crystal & symmetry & functional & remark & result \\
\hline
GeO2 & P63/mmc & PBEsol & doubtful & conventional cell volume (12 atoms) 250.1 Å³ \\
Au$_4$Cu$_3$ & I4/mmm, #139 & r2SCAN & - & conventional cell volume (Z = 2) 209.5 Å³ \\
NbCuAg & P63/mmc & r²SCAN-L & - & conventional cell volume (Z = 2) 93.31 Å³ \\
Ir$_4$BeSi$_2$ & Pnma, #62 & PBEsol & - & conventional cell volume 351.1 Å³; number of atoms in the cell 28 \\
Ce$_2$NiN$_3$ & Immm, #71 & r2SCAN & - & conventional cell volume (Z = 2) 158.3 Å³; volume per atom 13.19 Å³ \\
Mg2Mn2Nb2O9 & P-3c1 & r2SCAN & - & conventional cell volume 334.5 Å³; number of formula units Z 2; volume per atom 11.15 Å³ \\
Y$_2$TeSe$_2$ & Immm, #71 & r²SCAN+rVV10 & - & conventional cell volume (10 atoms) 316.5 Å³; volume per atom 31.65 Å³ \\
Sc$_2$NO & C2/m, #12 & MACE-MPA-0 (machine-learned potential) & - & conventional cell volume 90.49 Å³; number of formula units Z 2 \\
Cs$_4$Ca$_4$AsPSb$_2$ & I4mm, #107 & PET-OMat-S (machine-learned potential) & - & conventional cell volume 971.7 Å³; number of formula units Z 2 \\
Al$_3$N$_2$P & Cmc2$_1$, #36 & r2SCAN & - & conventional cell volume 311.2 Å³; number of atoms in the cell 24 \\
MgZn$_3$O$_4$ & Cmmm, #65 & PET-MAD-S 1.6 (machine-learned potential) & - & conventional cell volume (16 atoms) 153.8 Å³ \\
MgF2·4H2O & P21/c & r²SCAN+D3 & - & conventional cell volume 254.1 Å³; number of atoms in the cell 30; volume per atom 8.470 Å³ \\
Bi12SiO20 & I23 & r²SCANh & - & conventional cell volume 1038 Å³; number of atoms in the cell 66 \\
Zr & P6$_3$/mmc, #194 & r2SCAN & - & conventional cell volume (4 atoms) 94.36 Å³; volume per atom 23.59 Å³ \\
Ba$_4$CaCu$_2$Cr$_4$F$_{28}$ & C2, #5 & r²SCAN+U & - & conventional cell volume 1084 Å³; number of atoms in the cell 78 \\
CuAlO$_2$ & P4/mmm, #123 & PBE+D3(BJ) & - & conventional cell volume (4 atoms) 41.98 Å³ \\
SrCa$_4$O$_5$ & C2/m, #12 & r²SCAN+rVV10 & - & conventional cell volume 286.4 Å³; number of atoms in the cell 20; volume per atom 14.32 Å³ \\
Ir2P & Fm-3m & r2SCAN & - & conventional cell volume 171.6 Å³; number of atoms in the cell 12 \\
CaIn$_2$O$_4$ & Fd$\bar{3}$m, #227 & r2SCAN & - & conventional cell volume 799.1 Å³; number of atoms in the cell 56; volume per atom 14.27 Å³ \\
Li$_2$BeSnSe$_4$ & I$\bar{4}$, #82 & MACE-MPA-0 (machine-learned potential) & - & conventional cell volume (16 atoms) 376.0 Å³ \\
LiI & Fm-3m & rSCAN & - & conventional cell volume (8 atoms) 219.4 Å³ \\
RbCa$_2$O$_6$I & R$\bar{3}$, #148 & SevenNet-l3i5 (machine-learned potential) & - & conventional cell volume (hexagonal axes) 488.2 Å³; number of formula units Z 3 \\
LiMgAs & F$\bar{4}$3m, #216 & PET-OMAD-S (machine-learned potential) & - & conventional cell volume 232.8 Å³; number of atoms in the cell 12 \\
Ca$_3$Zn$_4$ON$_4$ & R$\bar{3}$m, #166 & r2SCAN & - & conventional cell volume (hexagonal axes) 450.7 Å³; number of formula units Z 3; volume per atom 12.52 Å³ \\
Ba$_2$CaS$_3$ & P$\bar{3}$m1, #164 & N12 & - & conventional cell volume (6 atoms) 171.0 Å³ \\
K$_4$NiPdAs$_4$ & C2/m, #12 & r2SCAN & - & conventional cell volume 546.4 Å³; number of atoms in the cell 20; volume per atom 27.32 Å³ \\
LaPdAuIn & R3m, #160 & r2SCAN & - & conventional cell volume (hexagonal axes) 278.2 Å³; number of formula units Z 3 \\
LiC$_2$O$_2$ & C2/m, #12 & BLYP+D3 & - & conventional cell volume (Z = 4) 221.7 Å³ \\
BaPbAlBiO6 & F-43m & BLYP+D3(BJ) & - & conventional cell volume 552.2 Å³; number of formula units Z 4; volume per atom 13.80 Å³ \\
YTiAl & P4/nmm, #129 & optB88-vdW & - & conventional cell volume 134.6 Å³; number of atoms in the cell 6 \\
BaRu$_2$Si$_2$ & Fddd, #70 & r2SCAN & - & conventional cell volume 813.6 Å³; number of formula units Z 8 \\
MgNbCu$_2$ & Fm$\bar{3}$m, #225 & PBEsol & - & conventional cell volume (Z = 4) 232.8 Å³ \\